{"compound": "HfIn3Rh4", "space_group": "No. 139", "method": "r2SCAN meta-GGA", "resistivity × MFP, worst axis [×10⁻¹⁶ Ω m²]": 27.6}
{"compound": "Nb2O17Zr6", "space_group": "No. 5", "method": "r2SCAN meta-GGA", "distance to the convex hull [meV/atom]": 20, "cohesive energy [eV/atom]": 7.30, "mass per unit volume [g/cc]": 6.18}
{"compound": "PoRb2Se4", "space_group": "No. 12", "method": "r²SCAN+rVV10", "EFG tensor eigenvalue Vzz for Rb [×10²¹ V/m²]": -2.26, "η of the EFG at Rb": 0.70, "absolute value of the nuclear quadrupole coupling constant of rubidium [MHz]": 7.29, "highest nuclear quadrupole resonance frequency of rubidium [MHz]": 3.93, "EFG tensor eigenvalue Vzz for Po [×10²¹ V/m²]": -240, "η of the EFG at Po": 0.04}
{"compound": "copper(II) bisulfate", "space_group": "No. 14", "method": "HSE06 hybrid DFT", "max. abs. magnetic moment per Cu atom (within atomic spheres) [Bohr magnetons]": 0.81}
{"compound": "Nb3Ge(110) [Pm-3n] deposited on HgCdTe2(112) [P-4m2] [zincblende (110)]", "method": "r²SCAN+rVV10", "remark": "this method failed a lab check: work of separation", "W_sep [J/m2]": 2.56}
{"compound": "Mn2MoO6", "space_group": "P42/mnm", "method": "HSE06 hybrid DFT", "calculated band gap [eV]": 0.00}
{"compound": "BaCoGa6La", "space_group": "No. 216", "system": "double counting: fixed, bands: r2scan, kelvin: 600", "method": "r²SCAN+DMFT at 600 K with a fixed double counting, paramagnetic", "energy gap from paramagnetic DMFT [eV]": 0.0, "DMFT mass renormalization": 1.22, "DMFT Sommerfeld coefficient per mole of formula units [mJ/(mol K²)]": 16.3, "largest dynamically screened local magnetic moment along a single axis in the paramagnetic phase (DMFT) [Bohr magnetons]": 0.32, "largest DMFT instantaneous local moment m_inst along the spin quantisation axis [Bohr magnetons]": 1.46}
{"compound": "IrO4Y", "space_group": "No. 14", "method": "r2SCAN meta-GGA", "remark": "elastically unstable", "stiffness matrix element C44 [GPa]": 84.9, "stiffness matrix element C55 [GPa]": 60.9, "stiffness matrix element C66 [GPa]": -25.2, "stiffness matrix element C15 [GPa]": 11.6, "stiffness matrix element C25 [GPa]": 24.2, "stiffness matrix element C35 [GPa]": -8.2}